compound  space group  case  method  remark  result
Mn3CoNi4  I4/mmm  -  SevenNet-0 (machine-learned potential)  doubtful: it relaxed to a cell whose proportions differ from the given one's by over 8%  B0 122 GPa
Cd3Zn2Se2Te3  Imm2  -  PET-OMat-S (machine-learned potential)  without LO-TO splitting  ω_max(Γ) 189 cm^-1
CaH4C4O6  C2221  -  r²SCAN  -  electron–LO-phonon coupling constant αe 6.48; hole Fröhlich coupling constant 7.14; effective LO phonon energy ħω_LO 57 meV
Ba3La2UN6  C2/m  -  r²SCAN  -  ΔHf -1.26 eV per atom
HgxMg1−xTe (x = 0.5)/InSb grown on InSb(110)  -  -  HSE06 with spin–orbit coupling  -  VBM of Hg0.5Mg0.5Te relative to InSb -0.723 eV; calculated energy gap of Hg0.5Mg0.5Te 1.155 eV; calculated energy gap of InSb 0.077 eV
Cs2ZrI4Cl2  C2/m  -  r²SCAN+rVV10  -  hole effective mass along the b axis 0.61 m_0; hole band mass in a direction inclined at 7° to [100] 8.9 m_0; mh* (7° from c*) 14 m_0
Sb2STeSe  P2/m  -  LDA (VWN)  -  calculated band gap 0.00 eV
pyrochlore-type PbTcO3  -  -  r²SCAN  -  unscreened Drude plasma frequency ħω_p 2.38 eV; energy of the lowest-lying plasmon 10.80 eV; solar absorptance of an opaque sample 68 %; T_vis of a 10 nm film 72 %; ⟨ε2^inter⟩ (800–2500 nm) 9.2
KBiO2  C2/c  (010) surface  r²SCAN  -  E_surf 0.20 J/m²
(110) TaCu2Zn3 surface  P4/mmm  t_film = 8.0 Å  PET-MAD-S 1.6 (machine-learned potential)  -  E_surf 1.78 J/m²
Nb6NiGa2  P-62m  -  r²SCAN  -  interband contribution to ε2 at 3 eV 18; interband contribution to ε2 at 5 eV 11
CdAs2(110) (I4122) covered by Zr3O(0001) (R-3c)  -  -  r²SCAN+rVV10  -  shortest distance across the interface 2.57 angstrom; interface dipole -0.187 eV
Y3Mg2RhIr2In  Amm2  -  r²SCAN  -  volume-normalised absorption cross-section of a small spherical particle in water over 400–700 nm 16 μm²/μm³; volume-normalised absorption cross-section of a small spherical particle in water over 700–1350 nm 4.8 μm²/μm³
SeO2  P63/m  -  r²SCAN+rVV10  -  calculated smallest direct gap 4.45 eV
NiRh4Ir  C2/c  -  r²SCAN  -  Ni local moment 0.93 Bohr magnetons; Ir local moment 0.19 Bohr magnetons
Sr2MnTe2F2  P-4m2  -  r²SCAN  -  splitting between the top valence band and the next same-spin band 0.35 eV